crystal, symmetry, functional, result
P2Se6Sn2, R-3, HSE06+D3, total magnetic moment per atom 0.00 μB/atom
COsTc2, P-6m2, PBE, volume 12.1 Å³/atom
NiSi2Ta2, C2/m, r2SCAN, heat of formation -0.67 eV atom⁻¹
BiKSn, P6_3mc, HSE06, total magnetic moment per atom 0.00 μB/atom